DFT results

Q: What does r²SCAN+rVV10 give for AlOCl(010) surface (Pca2₁, orthorhombic) (Cl termination above Al)?
A: The cleavage energy per unit area is 11.5 meV Å⁻² and the mean in-plane tensile surface stress is 0.0 N/m.

Q: What does r²SCAN+rVV10 give for C₆H₈ClCuN₂(100) surface (C2/c, monoclinic) (2 H termination above H)?
A: The cleavage energy per unit area is 16.5 meV Å⁻² and the mean in-plane tensile surface stress is 0.1 N/m.